DFT results

At the r2SCAN level, Sr4Hf3ZrO12 (space group P-1, triclinic) shows an occupation n_5d per Hf atom of 1.8, a VBM-referenced center of mass of the occupied Hf 5d partial DOS of -2.61 eV, an occupation n_4d per Zr atom of 1.8, a VBM-referenced center of mass of the occupied Zr 4d partial DOS of -2.62 eV, an occupation n_2p per O atom of 5.1 and a VBM-referenced center of mass of the occupied O 2p partial DOS of -1.56 eV.
According to r2SCAN, Y2ScIn (space group P21/m, monoclinic) has an occupation n_5p per In atom of 2.6 and an occupied In 5p band center relative to the Fermi level of -1.79 eV.
According to r2SCAN, Sc6ZnP2 (space group P-62m, hexagonal) has an occupation n_3d per Sc atom of 2.0, an occupied Sc 3d band center relative to the Fermi level of -1.68 eV, an occupation n_3d per Zn atom of 9.9, an occupied Zn 3d band center relative to the Fermi level of -7.27 eV, an occupation n_3p per P atom of 4.2 and an occupied P 3p band center relative to the Fermi level of -3.73 eV.
According to r2SCAN, HoPtSn (space group P-62m, hexagonal) has an occupation n_5p per Sn atom of 2.9 and an occupied Sn 5p band center relative to the Fermi level of -3.34 eV.
At the r2SCAN+rVV10 level, C2H6ClCuSe (space group P21/c, monoclinic) shows an occupation n_3p per Cl atom of 5.7 and a VBM-referenced center of mass of the occupied Cl 3p partial DOS of -3.43 eV.
At the r2SCAN level, YTiAs (space group P4/nmm, tetragonal) shows an occupation n_4p per As atom of 3.9 and an occupied As 4p band center relative to the Fermi level of -3.80 eV.
At the r2SCAN level, GdRhIn (space group P-62m, hexagonal) shows an occupation n_5s per In atom of 1.1, an occupied In 5s band center relative to the Fermi level of -5.92 eV, an occupation n_5p per In atom of 2.0 and an occupied In 5p band center relative to the Fermi level of -2.54 eV.
According to r2SCAN, Y3Cu4Si4 (space group Immm) has an occupation n_4d per Y atom of 2.3, an occupied Y 4d band center relative to the Fermi level of -2.74 eV, an occupation n_3d per Cu atom of 9.7, an occupied Cu 3d band center relative to the Fermi level of -3.44 eV, an occupation n_3p per Si atom of 3.3 and an occupied Si 3p band center relative to the Fermi level of -2.94 eV.
At the r2SCAN+rVV10 level, La3BiS2 (space group P-3m1, trigonal) shows an occupation n_5d per La atom of 2.0, an occupation n_4f per La atom of 0.2, an occupied La 4f band center relative to the Fermi level of -2.16 eV, an occupation n_6s per Bi atom of 1.5, an occupied Bi 6s band center relative to the Fermi level of -10.66 eV and an occupation n_6p per Bi atom of 3.6.
According to r2SCAN, Ti2Rh (space group I4/mmm, tetragonal) has an occupation n_3d per Ti atom of 2.9, an occupied Ti 3d band center relative to the Fermi level of -1.68 eV, an occupation n_4d per Rh atom of 8.3 and an occupied Rh 4d band center relative to the Fermi level of -3.44 eV.
According to r2SCAN+rVV10, KRaP (space group Pnma, orthorhombic) has an occupation n_3p per K atom of 6.0, a VBM-referenced center of mass of the occupied K 3p partial DOS of -14.63 eV, an occupation n_3p per P atom of 4.9 and a VBM-referenced center of mass of the occupied P 3p partial DOS of -0.67 eV.
According to r2SCAN+rVV10, CsK2PdO2 (space group Pnnm, orthorhombic) has an occupation n_5p per Cs atom of 5.9, a VBM-referenced center of mass of the occupied Cs 5p partial DOS of -9.42 eV, an occupation n_3p per K atom of 5.9, a VBM-referenced center of mass of the occupied K 3p partial DOS of -14.06 eV, an occupation n_4d per Pd atom of 8.8 and a VBM-referenced center of mass of the occupied Pd 4d partial DOS of -2.43 eV.
At the r2SCAN level, RbAc(SO4)2 (space group P-1, triclinic) shows an occupation n_3p per S atom of 1.2, a VBM-referenced center of mass of the occupied S 3p partial DOS of -5.84 eV, an occupation n_2p per O atom of 4.8 and a VBM-referenced center of mass of the occupied O 2p partial DOS of -2.55 eV.
According to r2SCAN, ScFeCoSi2 (space group I-4m2, tetragonal) has an occupation n_3d per Sc atom of 1.9, an occupied Sc 3d band center relative to the Fermi level of -2.26 eV, an occupation n_3d per Fe atom of 7.1, an occupied Fe 3d band center relative to the Fermi level of -1.64 eV, an occupation n_3d per Co atom of 8.0 and an occupied Co 3d band center relative to the Fermi level of -1.98 eV.
At the r2SCAN level, Na3CeF8 (space group Pm-3m) shows an occupation n_5d per Ce atom of 1.1, an occupied Ce 5d band center relative to the Fermi level of -2.31 eV, an occupation n_4f per Ce atom of 0.8, an occupied Ce 4f band center relative to the Fermi level of -1.13 eV, an occupation n_2p per F atom of 5.5 and an occupied F 2p band center relative to the Fermi level of -1.25 eV.
According to r2SCAN, 3R-LaCuO2 has an occupation n_2p per O atom of 4.9 and a VBM-referenced center of mass of the occupied O 2p partial DOS of -3.08 eV.